Calculated properties

## Tl4SnS4 (20-1) [C2/m]
r2SCAN+rVV10 results
surface energy: 0.24 J/m2